Simulation summary

Crystal; Space group; Functional; Remark; Energy of formation [eV per atom]; measured
Pt3Ge2; P-3m1; PET-MAD-S 1.6 (machine-learned potential); -; -0.34; -
MnSb4O12; P1; r²SCAN+U; -; -1.53; -
ZrTiC; C2/m; DFT (r2SCAN); -; -0.70; -
La3YSc4S12; Pm; MACE-MPA-0 (machine-learned potential); -; -2.07; -
LiSc2Te3; Immm; DFT (r2SCAN); -; -1.35; -
CaRu2GeAs; I4mm; hybrid DFT (HSE06); -; -0.73; -
Sr2IrZn; R3m; MACE-MPA-0 (machine-learned potential); -; -0.32; -
Ca3Ag2Ga9; Immm; DFT (r2SCAN); -; -0.43; -
NbFeGa5; P4/mmm; PET-OMat-S (machine-learned potential); -; -0.18; -
hexagonal Laves phase CaMg2; -; DFT (r2SCAN); -; -0.13; formation enthalpy -39.4 kJ/mol, or -0.136 eV/atom (Laves phase, 298 K, acid solution calorimetry)
RbNp2Br7; Cmmm; r²SCAN+rVV10; -; -1.91; -
Sc2ZrRh5Ge2; P4/mbm; DFT (r2SCAN); -; -0.89; -
TlIn2AcBr6; R3; r²SCAN+rVV10; -; -1.35; -
WNbSi4; P4/nmm; DFT-PBEsol; -; -0.51; -
PdAuH; R3m; DFT (r2SCAN); -; -0.05; -
In5GaP4Sb2; C222; MACE-MPA-0 (machine-learned potential); -; -0.18; -
Pb3Zn4Te7; Cm; r²SCAN+SOC; doubtful: it includes the strain energy of another functional's geometry; -0.37; -
YSc2B6; P6/mmm; DFT (r2SCAN); -; -0.78; -
Cs4Br2IClF4; Amm2; DFT (LDA); -; -2.37; -
FrCdAs; P-6m2; DFT (r2SCAN); -; -0.49; -
Ba2YInSe5; Cmc21; rev-vdW-DF2; -; -1.70; -
V3Zn; P4/mmm; PET-OMat-S (machine-learned potential); -; 0.00; -
Zn2Pd3O8; C2/m; DFT (r2SCAN); -; -0.83; -
Zr2CoNi; Amm2; DFT (r2SCAN); -; -0.34; -